Computed values

ZnSi0.875Ge0.125N2 (Pna21), random alloy by hybrid DFT (HSE06) → computed band-gap energy (incl. SOC) 4.71 eV, computed minimum direct band gap 4.91 eV, computed band gap bowing parameter 0.20 eV
As4P7 (C2/c) by vdW-DF3-opt2 → total magnetic moment per atom 0.00 μB per atom
Na3Sr(BO3)2 (P-3m1) by DFT (r2SCAN) → Re(ε) at 633 nm 1.1, ε″(633 nm) 0.50
BaMgIn (Imm2) by DFT (r2SCAN) → Mg-site V_zz 1.75 ×10²¹ V/m², (V_xx − V_yy)/V_zz at the Mg site 0.17, magnitude of C_Q(Mg) 8.42 MHz, highest NQR transition frequency for Mg 2.51 MHz, In-site V_zz 7.41 ×10²¹ V/m², (V_xx − V_yy)/V_zz at the In site 0.18
Rh3Ga5 (P-1) by DFT (r2SCAN) → DOS at E_F 0.24 per eV per atom
CaAg4Sb2(10-11) (R-3m), top layer a half layer of Ca, then Ag by DFT (r2SCAN) → surface energy σ 0.85 J/m^2
TlCdSnCl5 (C2/c), Mössbauer hyperfine parameters of 119Sn by r2SCAN+rVV10 → Sn isomer shift relative to CaSnO3 or SnO2 4.37 mm/s, ΔE_Q(Sn) 0.62 mm/s, Sn-site V_zz -7.45 ×10²¹ V/m², (V_xx − V_yy)/V_zz at the Sn site 0.08
Sr4PdO6 (R-3c) by DFT (r2SCAN) → stiffness coefficient c11 166 GPa, stiffness coefficient c12 68.7 GPa, stiffness coefficient c13 62.8 GPa, stiffness coefficient c33 216 GPa, stiffness coefficient c44 58.8 GPa, stiffness coefficient c14 5.8 GPa
La2Ni4Al3 (Cmce) by DFT (r2SCAN) → intraband plasma frequency 2.52 eV, Fermi velocity v_F (rms) 2.38 ×10⁵ m/s, electrical resistivity times electron MFP 20.3 ×10⁻¹⁶ Ω m², plasma frequency along the direction where it is lowest 2.05 eV, largest principal value of ω_p 2.77 eV, resistivity–mean free path product along the best axis 16.8 ×10⁻¹⁶ Ω m²
Rb2ZrBr6 (Fm-3m) by r2SCAN+D3(BJ) (remark: without LO-TO splitting) → highest phonon wavenumber at q = 0 (without LO–TO splitting) 231 cm-1
SrSiO3 (P-1) by r2SCAN shifted to the HSE06 gap → photon energy at which the direct absorption coefficient reaches 1 μm⁻¹ 6.85 eV, computed optical absorption onset relative to E_g 0.66 eV, photon energy at which the direct absorption coefficient reaches 10 μm⁻¹ 7.94 eV, direct contribution to the absorption coefficient at 589 nm 0.00 per μm, ideal solar conversion efficiency of a 0.5 micron thick PV cell without phonon-assisted absorption 0.0 %
Sr4MgFe2O6S2 (P-4m2) by DFT (r2SCAN) → G 52.5 GPa, Young's modulus 132 GPa, lateral contraction ratio ν 0.26, calculated density 4.43 g/cm³, bulk modulus B 89.1 GPa, A^U 0.15
NiAuAs4 (P21/c) by DFT (r2SCAN) → average atomic basin volume of nickel from Bader analysis 11.9 Å^3, average atomic basin volume of gold from Bader analysis 20.0 Å^3, average atomic basin volume of arsenic from Bader analysis 18.9 Å^3
RbNaCu4Cl4I2 (Pm) by PET-MAD-S 1.6 (machine-learned potential) (remark: without LO-TO splitting) → highest phonon wavenumber at q = 0 (without LO–TO splitting) 243 cm-1
magnesium metatitanate (MgTiO3) (R32) by DFT (r2SCAN) → calculated density 3.727 g/cm³, average nearest-neighbor distance ⟨d_NN⟩ 1.972 angstrom, length of lattice vector a 5.032 angstrom, cell parameter along the c axis 14.65 angstrom, mean distance between the titanium site and the 6 closest atoms 2.011 angstrom [expt.: MgTiO3 (geikielite, rhombohedral, R-3): density = 3.896 g/cm³ (X-ray)]
Ca2LaCBi (P4/mmm) by r2SCAN+rVV10 → volume 26.1 Å^3/atom